Calculated properties

With r2SCAN, we obtain for V2P (Pnma) a unit cell volume of 150.5 Å³, a number of atoms in the cell of 12 and a volume per atom of 12.54 Å³.
With r2SCAN+rVV10, we obtain for Eu₄Te₃ (R3̄m) a unit cell volume (hexagonal axes, 21 atoms) of 768.4 Å³.
With r2SCAN+rVV10, we obtain for HAsTeO₅ (P2₁/c) a unit cell volume (32 atoms) of 405.1 Å³.
With r2SCAN+rVV10, we obtain for Zn2WO4 (C2/c) a unit cell volume of 368.3 Å³ and a number of atoms in the cell of 28.
Calculations on Nb₃In (P4/mmm) with HISS yield a unit cell volume (Z = 1) of 74.52 Å³.
With r2SCAN, we obtain for Nb2C (Pnma) a unit cell volume of 168.8 Å³ and a number of atoms in the cell of 12.
With r2SCAN+rVV10, we obtain for NiAu₂Ga (Pmmm) a unit cell volume of 59.73 Å³, a number of atoms in the cell of 4 and a volume per atom of 14.93 Å³.
Calculations on Pd₂Fe₇ (P3̄1m) with TM (remark: doubtful: the cells may be in different spin or electronic states, so their differences needn't come from the stated change) yield a unit cell volume (9 atoms) of 113.1 Å³.
Calculations on HfSnGe₃SiN₈ (Pm) with PET-OMat-S (machine-learned potential) yield a unit cell volume of 191.1 Å³ and a number of formula units Z of 1.
With LDA, we obtain for Ti₂PtPd (Cmmm) a unit cell volume (Z = 2) of 116.8 Å³ and a volume per atom of 14.60 Å³.
With PET-OMat-S (machine-learned potential), we obtain for LaNi (R3̄m) a unit cell volume (hexagonal axes, Z = 6) of 314.5 Å³.
With r2SCAN+rVV10, we obtain for CuTa₂Se₆ (C2/m) a unit cell volume of 400.1 Å³, a number of formula units Z of 2 and a volume per atom of 22.23 Å³.
With r2SCAN, we obtain for FeSeS (Pmn2₁) a unit cell volume (6 atoms) of 89.70 Å³.
With MACE-MPA-0 (machine-learned potential), we obtain for AsOF (P4₁2₁2) a unit cell volume (Z = 4) of 187.3 Å³.
With r2SCAN, we obtain for Ca₂YAg₃ (P4/mmm) a unit cell volume (Z = 1) of 148.0 Å³.
Calculations on MgCdAs (F4̄3m) with PBEsol yield a unit cell volume of 279.1 Å³ and a number of formula units Z of 4.
Calculations on KRbF₄ (Cmmm) with vdW-DF-cx yield a unit cell volume (12 atoms) of 211.9 Å³.
Calculations on LiTmSn (P63mc) with r2SCAN yield a unit cell volume (Z = 8) of 533.8 Å³ and a volume per atom of 22.24 Å³.
Calculations on SrTa2Si2C (P4/mmm) with HSE06 yield a unit cell volume of 106.4 Å³ and a number of formula units Z of 1.
With r2SCAN+U, we obtain for CoMn₅(PO₄)₆ (P1) a unit cell volume (Z = 1) of 429.1 Å³ and a volume per atom of 11.92 Å³.
With r2SCAN, we obtain for HfAl (P4/mmm) a unit cell volume of 37.18 Å³, a number of formula units Z of 1 and a volume per atom of 18.59 Å³.
With BLYP, we obtain for VFe₂ (I4/mmm) (remark: doubtful) a unit cell volume (6 atoms) of 74.56 Å³.
With optB88-vdW, we obtain for In₂GaAsSb₂ (P3m1) a unit cell volume (Z = 1) of 195.2 Å³.
With TM, we obtain for Al₂PAs (R3m) a unit cell volume (hexagonal axes) of 256.8 Å³ and a number of formula units Z of 3.
Calculations on In2S2Te (I41md) with r2SCAN yield a unit cell volume of 644.4 Å³, a number of atoms in the cell of 20 and a volume per atom of 32.22 Å³.
With PBEsol, we obtain for Pb₂Cl₅F (I4mm) a unit cell volume (16 atoms) of 549.4 Å³.
Calculations on Sn3Si2Ge4C3 (Cm) with HSE06 yield a unit cell volume of 448.3 Å³ and a number of formula units Z of 2.
With LAK, we obtain for Zr₂AlB₆ (R3̄m) a unit cell volume (hexagonal axes) of 268.0 Å³ and a number of formula units Z of 3.
Calculations on orthorhombic cadmium metastannate with HSE06 yield a unit cell volume of 241.4 Å³ and a number of formula units Z of 4.
With HSE06, we obtain for Ba₂SrAs₂ (P3̄m1) a unit cell volume (Z = 1) of 182.6 Å³.
Calculations on HfTaMn2 (P4/mmm) with PBEsol yield a unit cell volume (Z = 1) of 57.75 Å³.
Calculations on Hg₄SSe₃ (P3m1) with PET-MAD-S 1.6 (machine-learned potential) yield a unit cell volume of 231.0 Å³ and a number of formula units Z of 1.